First-principles data

r2SCAN gives AlGa7Sr2 (P-4m2, tetragonal) a K_0 of 59 GPa.